{"compound": "Ni2O7Sc2", "space_group": "Fd-3m", "method": "r²SCAN+U", "per-axis rms displacement of Ni atoms from equilibrium at 0 K [Å]": 0.031, "per-axis rms displacement of Sc atoms from equilibrium at 0 K [Å]": 0.044, "per-axis rms displacement of O atoms from equilibrium at 0 K [Å]": 0.050}
{"compound": "ScCoPdIn", "space_group": "F-43m", "method": "r²SCAN+SOC", "local orbital moment on Co for spin quantisation along the c axis [μ_B]": 0.058, "local orbital moment on Pd for spin quantisation along the c axis [μ_B]": 0.010, "mL(Co) with spins along the a direction [μ_B]": 0.062, "mL(Pd) with spins along the a direction [μ_B]": 0.002}
{"compound": "La3Si4", "space_group": "Immm", "method": "r2SCAN", "ε2^inter(0.5 eV)": 38, "ε2^inter(0.75 eV)": 27, "ε2^inter(1 eV)": 30, "ε2^inter(1.25 eV)": 29, "ε2^inter(1.5 eV)": 23, "ε2^inter(2 eV)": 16}
{"compound": "Ti2Ga/GaN(10-10) metal-semiconductor junction", "method": "r2SCAN", "γ_int [J/m^2]": -0.60}
{"compound": "AgF12Na6", "space_group": "R-3", "method": "HSE06", "theoretical Eg [eV]": 1.90}
{"compound": "double perovskite Ba2O6ScTa", "method": "r2SCAN", "barium 5p occupation number per atom": 5.9, "normalized first moment of the occupied Ba 5p projected density of states about the VBM [eV]": -10.38, "scandium 3d occupation number per atom": 1.2, "normalized first moment of the occupied Sc 3d projected density of states about the VBM [eV]": -2.46, "tantalum 5d occupation number per atom": 2.4, "normalized first moment of the occupied Ta 5d projected density of states about the VBM [eV]": -3.26}
{"compound": "weberite-type Ag2F7InMg", "system": "neutral F vacancy, 8h site at (0, 0.1, 0.27), F-rich conditions", "method": "r2SCAN", "E_f (unrelaxed) [eV]": 4.83, "net moment change [μ_B]": 1}
{"compound": "Mn4Si2Tm", "space_group": "P42/mnm", "system": "(221) facet", "method": "r2SCAN", "surface energy per unit area [J/m^2]": 1.65}
{"compound": "ordered Mg0.75Cd0.25O", "space_group": "Cmmm", "method": "r2SCAN", "lattice constant a [Å]": 6.186, "lattice parameter b [Å]": 8.718, "c [Å]": 3.068, "theoretical density [g/cm3]": 5.004, "average nearest-neighbor distance [Å]": 2.131, "minimum first-shell distance around Cd [Å]": 2.270}
{"compound": "Cu2F8NaNd", "space_group": "I422", "method": "HSE06", "remark": "4f moments left out", "maximum absolute site-projected moment within Cu spheres [μ_B]": 0.81}
{"compound": "HoRh(110) [Pm-3m] on top of KCl(100) [Fm-3m]", "method": "r²SCAN+rVV10", "shortest interfacial contact distance [Å]": 2.59, "interface dipole (ID) [eV]": 2.30}
{"compound": "Se3Si2", "space_group": "Cmcm", "method": "r²SCAN+rVV10", "enthalpy of formation [eV/atom]": -0.41}
{"compound": "BrClFH3Sn", "space_group": "Pnma", "method": "TASK", "theoretical lowest direct band-gap energy E_dir [eV]": 3.386}
{"compound": "STeZr", "space_group": "P3m1", "method": "r²SCAN+rVV10", "B/G": 1.51, "longitudinal sound velocity [km s⁻¹]": 3.38, "shear sound velocity [km s⁻¹]": 2.01, "mean sound velocity vm [km s⁻¹]": 2.22, "Debye characteristic temperature [K]": 221, "minimum lattice thermal conductivity [W/m-K]": 0.46}
{"compound": "CaZn", "space_group": "Pnma", "method": "HISS", "K0 [GPa]": 30}
{"compound": "C4H20I8N2O4Sb2", "space_group": "P21/c", "method": "r²SCAN+rVV10", "E_hull [meV atom⁻¹]": 46, "atomization energy per atom [eV/atom]": 3.42, "theoretical density [g/cm3]": 3.64, "DFT+SOC formation energy [eV/atom]": -0.525}